DFT results

At the r2SCAN+rVV10 level, rhombohedral K$_{3}$Na$_{3}$GeI$_{8}$ (R-3m, No. 166) shows a field gradient Vzz (K) of -0.84 ×10²¹ V/m², a field gradient's asymmetry (K) of 0.27, a quadrupole coupling size (K) of 1.23 MHz, a highest NQR line (K) of 0.622 MHz, a field gradient Vzz (Na) of 0.145 ×10²¹ V/m² and a field gradient's asymmetry (Na) of 0.45.
At the r2SCAN with HSE06 band edges level, ScCu in contact with InAlAs$_{2}$(110) (remark: this method failed its lab check) shows an electron barrier of 0.29 eV and a hole barrier of 1.07 eV.
At the HSE level, the lanthanum–sulfur complex (La$_\text{Hf}$–S$_\text{O}$) in baddeleyite-type HfO$_{2}$ (remark: La_Hf–S_O(+5) may not be converged; the host may rearrange around La_Hf–S_O(+5); the host may rearrange around S_O(+6); S_O(+6) may not be converged; a level of La_Hf–S_O may be missing) shows a binding energy (positive if they attract) (La_Hf(-1) + S_O(+6) → La_Hf–S_O(+5)) of 1.73 eV.
According to r²SCAN, orthorhombic AlBiS (Cmc2$_{1}$, No. 36) has a density of states within about 0.2 eV of the Fermi level of 0.126 states/eV per atom.
At the r2SCAN+U+rVV10 shifted to the HSE06 gap level, monoclinic TlSrFeCl$_{5}$ (C2/c, No. 15) shows a refractive index at 589 nm (at 6° from c) of 1.75, a refractive index at 589 nm (nearly perpendicular to the bc plane) of 1.78 and a refractive index at 589 nm (along b) of 1.80.
According to r²SCAN, monoclinic Ca$_{4}$O(PO$_{4}$)$_{2}$ (P2$_{1}$, No. 4) (remark: signs depend on the cell's orientation) has an ions' part of the Pockels coefficient (r41) of 0.46 pm/V, an ions' part of the Pockels coefficient (r22) of -0.44 pm/V, an ions' part of the Pockels coefficient (r43) of -0.27 pm/V, an ions' part of the Pockels coefficient (r61) of 0.10 pm/V, an ions' part of the Pockels coefficient (r12) of 0.07 pm/V and an ions' part of the Pockels coefficient (r63) of -0.01 pm/V.
At the r2SCAN+U+rVV10 level, trigonal Cs$_{3}$KMn$_{2}$Br$_{9}$ (P-3m1, No. 164) shows a formation energy of -1.60 eV per atom.
According to r2SCAN with HSE06 band edges, a nickel-on-zinc substitution in orthorhombic ordered Hg$_{0.5}$Zn$_{0.5}$S (Pmn2$_{1}$, No. 31) (in the growth that favours it most) (remark: further charges may be stable) has a formation energy with Fermi level in mid gap of 0.38 eV.
According to mBEEF, tetragonal InHf$_{2}$Ti (P4/mmm, No. 123) has a formation energy of -0.15 eV per atom.
At the r2SCAN+rVV10 level, amorphous Ge28Sb14Te34Se24 (remark: a learned potential made the glass) shows a harmonic heat capacity (500 K) of 0.247 J/(g K) and a harmonic heat capacity (600 K) of 0.248 J/(g K).
At the r²SCAN level, the (100) face of orthorhombic Ba$_{4}$PtTi$_{2}$O$_{10}$ (Cmce, No. 64) (terminated by half a layer of O over 2 O and Ba$_{4}$PtTi$_{2}$O$_{4}$) shows a surface energy of 0.98 J/m².
At the r²SCAN level, rhombohedral InAl(BO$_{3}$)$_{2}$ (R-3, No. 148) shows a vibrational free energy (50 K) of 106 meV/atom, a vibrational free energy (100 K) of 106 meV/atom, a vibrational free energy (200 K) of 101 meV/atom, a vibrational free energy (298 K) of 91 meV/atom, a vibrational free energy (600 K) of 32 meV/atom and a vibrational free energy (1000 K) of -95 meV/atom.
At the r2SCAN+rVV10 level, TlSrCl3 (Cmcm) shows a field gradient Vzz (Tl) of 3.16 ×10²¹ V/m², a field gradient's asymmetry (Tl) of 0.43, a field gradient Vzz (Sr) of 2.37 ×10²¹ V/m², a field gradient's asymmetry (Sr) of 0.16, a quadrupole coupling size (Sr) of 17.5 MHz and a highest NQR line (Sr) of 2.91 MHz.
According to GGA-PBEsol, 2H-YCuO$_{2}$ (P6$_{3}$/mmc, No. 194) (+0.5% biaxial strain in the (0001) plane) has a lowest optical phonon at the zone centre (negative if imaginary) of 37.38 cm⁻¹, a mean electronic relative permittivity of 5.054, a long-wavelength refractive index (mean over directions) of 2.248 and a birefringence (extraordinary less ordinary index) of -0.135.
At the r2SCAN+rVV10 level, rhombohedral (NO)(PF$_{6}$) (R3, No. 146) shows a volume of 11.5 Å³ per atom.
At the r²SCAN level, the (100) face of tetragonal LaRhC$_{2}$ (P4$_{1}$, No. 76) (terminated by La$_{2}$C over Rh$_{2}$C$_{3}$) shows a tensile surface stress averaged over directions of 0.6 N/m.
According to r²SCAN, Sm2O2Se (P-3m1) (at 600 K) has a lattice thermal conductivity of 6.4 W/(m K), an isotopically pure lattice thermal conductivity of 6.6 W/(m K), a lattice thermal conductivity in 100 nm grains of 4.8 W/(m K), a lattice thermal diffusivity of 3.0 mm²/s, an isochoric heat capacity of 2.15 MJ/(m³ K) and a heat capacity weighted anharmonic linewidth percent of frequency of 2.8.
According to r2SCAN+U shifted to the HSE06 gap, triclinic Ti$_{3}$O$_{5}$ (P1, No. 1) has a refractive index at 589 nm (at 6° from c) of 1.65, a refractive index at 589 nm (nearly perpendicular to the ac plane) of 2.13 and a refractive index at 589 nm (at 9° from a) of 2.15.
According to r2SCAN+rVV10, monoclinic AlH$_{2}$P$_{3}$O$_{10}$·2H$_{2}$O (P2/c, No. 13) has a density of 2.42 g/cm³. As measured, Al(H2PO4)3 (phase not stated) has a density of 2.19 g/cm³ (powder, 298 K).
According to r2SCAN+rVV10 shifted to the HSE06 gap, orthorhombic RbTlPdCl$_{4}$ (Pmmm, No. 47) has a refractive index at long wavelengths of 1.85, an electronic permittivity of 3.41, a refractive index at 589 nm of 1.90, a birefringence at long wavelengths of 0.175, a birefringence at 589 nm of 0.206 and a Abbe number of 23.
At the r²SCAN level, orthorhombic PtF$_{4}$ (Fdd2, No. 43) shows a refractive indices for light polarised (along a) of 1.984, a refractive indices for light polarised (along b) of 1.984 and a refractive indices for light polarised (along c) of 1.723.
At the r²SCAN level, the (001) face of orthorhombic Zr$_{3}$PbO (Cmcm, No. 63) (terminated by Zr over O) shows a work function of 3.29 eV.
At the r2SCAN+rVV10 level, tetragonal RbBaPaS$_{4}$ (I4mm, No. 107) shows a hole mass (in the ab plane) of 1.2 m_e and a hole mass (along c) of 0.66 m_e.
At the r²SCAN level, monoclinic TiV$_{2}$C$_{3}$ (C2/m, No. 12) shows a mean Bader basin volume (Ti) of 7.5 Å³, a mean Bader basin volume (V) of 7.5 Å³ and a mean Bader basin volume (C) of 11.0 Å³.
According to r²SCAN, cubic Y$_{4}$Rh$_{7}$Ge$_{6}$ (Im-3m, No. 229) has a shear modulus of 83.5 GPa, a Young's modulus of 210 GPa, a Poisson ratio of 0.26, a density of 8.60 g/cm³, a hydrostatic bulk modulus of 144 GPa and a universal anisotropy index of 0.09.
According to r²SCAN, hexagonal LaY$_{2}$Mg$_{6}$ (P6/mmm, No. 191) (remark: metallic, and in good metals electrons carry most of the heat) has a bulk over shear modulus of 1.51, a longitudinal sound speed of 4.78 km/s, a transverse sound speed of 2.83 km/s, a mean sound speed of 3.14 km/s, a Debye temperature of 311 K and a minimum lattice thermal conductivity of 0.64 W/(m K).
According to r2SCAN+rVV10, Cu2HgI2Cl2 (P2) has an energy above hull of 41 meV/atom, a cohesive energy of 2.54 eV/atom, a density of 5.61 g/cm³ and a formation energy with spin-orbit coupling of -0.458 eV/atom.
According to r2SCAN+rVV10 with HSE06 band edges, Pnma SnS(100) with a P6$_{3}$/mmc Pr(0001) overlayer (remark: this method failed a lab check: a barrier's change between two metals on one substrate; 4f levels left out) has a hole barrier of 1.10 eV.
At the r²SCAN level, RbTlSb2S4 (C2) shows a lowest optical phonon at the zone centre (negative if imaginary) of 20.17 cm⁻¹.
According to r²SCAN, delafossite CuGaO$_{2}$ (R-3m, No. 166) has a mean on site force constant (Cu) of 169 N/m, a mean on site force constant (Ga) of 283 N/m and a mean on site force constant (O) of 253 N/m.
According to HSE, TaIr2Cu (I4/mmm) (+0.8% biaxial strain in the (001) plane) has a lowest optical phonon at the zone centre (negative if imaginary) of 137.3 cm⁻¹.
According to r²SCAN, the Mössbauer signal from 121Sb nuclei in orthorhombic Eu$_{2}$FeSbO$_{7}$ (Imma, No. 74) has an isomer shift against InSb (Sb) of 7.84 mm/s, a quadrupole coupling (Sb) of -5.41 mm/s, a field gradient Vzz (Sb) of 12.3 ×10²¹ V/m² and a field gradient's asymmetry (Sb) of 0.35.